Simulation summary

| formula | symmetry | functional | result |
|---|---|---|---|
| Zr4HfSc3N8 | R-3m | r2SCAN | Drude plasma energy ħΩ_p 6.37 eV; rms band velocity at the Fermi level 8.41 ×10⁵ m/s; ρλ 10.7 ×10⁻¹⁶ Ω m²; lowest Drude plasma frequency 5.81 eV; largest principal plasma frequency 6.63 eV; resistivity–mean free path product along the best axis 9.99 ×10⁻¹⁶ Ω m² |
| Sc3Ru4In | R-3m | r2SCAN | Drude plasma energy ħΩ_p 3.98 eV; rms band velocity at the Fermi level 3.57 ×10⁵ m/s; ρλ 11.9 ×10⁻¹⁶ Ω m²; lowest Drude plasma frequency 3.95 eV; largest principal plasma frequency 4.00 eV; resistivity–mean free path product along the best axis 11.8 ×10⁻¹⁶ Ω m² |
| Cu6Au5Sb | Immm | r2SCAN | Drude plasma energy ħΩ_p 5.97 eV; rms band velocity at the Fermi level 8.52 ×10⁵ m/s; ρλ 12.3 ×10⁻¹⁶ Ω m²; lowest Drude plasma frequency 5.63 eV; largest principal plasma frequency 6.53 eV; resistivity–mean free path product along the best axis 10.6 ×10⁻¹⁶ Ω m² |
| In2Ag5 | C2/c | r2SCAN | Drude plasma energy ħΩ_p 6.38 eV; rms band velocity at the Fermi level 10.2 ×10⁵ m/s; ρλ 13.1 ×10⁻¹⁶ Ω m²; lowest Drude plasma frequency 6.04 eV; largest principal plasma frequency 6.83 eV; resistivity–mean free path product along the best axis 12.2 ×10⁻¹⁶ Ω m² |
| CuCeKTe4 | P4/nmm | r2SCAN+rVV10 | Drude plasma energy ħΩ_p 4.33 eV; rms band velocity at the Fermi level 8.28 ×10⁵ m/s; ρλ 25.9 ×10⁻¹⁶ Ω m²; lowest Drude plasma frequency 0.16 eV; largest principal plasma frequency 5.30 eV; resistivity–mean free path product along the best axis 17.4 ×10⁻¹⁶ Ω m² |
| Zn4PtMg | F-43m | r2SCAN | Drude plasma energy ħΩ_p 2.11 eV; rms band velocity at the Fermi level 5.11 ×10⁵ m/s; ρλ 62.9 ×10⁻¹⁶ Ω m² |
| Ba3Al2SnGe | Imm2 | r2SCAN | Drude plasma energy ħΩ_p 2.00 eV; rms band velocity at the Fermi level 3.77 ×10⁵ m/s; ρλ 48.6 ×10⁻¹⁶ Ω m²; lowest Drude plasma frequency 0.62 eV; largest principal plasma frequency 2.74 eV; resistivity–mean free path product along the best axis 26.9 ×10⁻¹⁶ Ω m² |
| PtEr | Pnma | r2SCAN | Drude plasma energy ħΩ_p 4.09 eV; rms band velocity at the Fermi level 5.14 ×10⁵ m/s; ρλ 16.0 ×10⁻¹⁶ Ω m²; lowest Drude plasma frequency 3.38 eV; largest principal plasma frequency 4.58 eV; resistivity–mean free path product along the best axis 13.0 ×10⁻¹⁶ Ω m² |